Computed values

| formula | space group | functional | result |
|---|---|---|---|
| Pt3IrGe4 | C2/m | DFT (r2SCAN) | volume of the conventional unit cell (Z = 2) 265.9 Å³ |
| CaYMg14 | P-6m2 | DFT (r2SCAN) | unit cell volume (16 atoms) 392.6 Å³; volume per atom 24.54 Å³ |
| lanthanum diiodide | #164 | r2SCAN+rVV10 | unit cell volume 119.6 Å³; number of atoms in the cell 3 |
| Zn$_6$S$_2$Se$_3$Te | #156 | Stillinger-Weber (force field) | conventional cell volume (Z = 1) 276.0 Å³; volume per atom 23.00 Å³ |
| vacancy-ordered double perovskite caesium hexachloromolybdate(IV) | #225 | DFT-PBE | unit cell volume (Z = 4) 1190 Å³ |
| MoWN | Pmmn | DFT-PBEsol | unit cell volume (6 atoms) 71.01 Å³ |
| RbNaBr2 | R-3m | DFT (r2SCAN) | unit cell volume (hexagonal axes) 399.6 Å³; number of formula units Z 3 |
| Hf$_3$TiO$_8$ | #25 | MACE-MPA-0 (machine-learned potential) | cell volume 133.0 Å³; number of formula units Z 1 |
| Y2Os2Rh3B4 | Fmmm | DFT (r2SCAN) | conventional cell volume 605.4 Å³; number of formula units Z 4; volume per atom 13.76 Å³ |
| Pb$_2$CdBeSe$_4$ | #156 | hybrid DFT (HSE06) | unit cell volume (Z = 1) 239.1 Å³ |
| Ba3CaIr2Ag2N2 | Fmmm | DFT (r2SCAN) | unit cell volume (40 atoms) 958.4 Å³; volume per atom 23.96 Å³ |
| lunar caustic | #167 | SevenNet-0 (machine-learned potential) | unit cell volume (hexagonal axes, 30 atoms) 414.9 Å³ |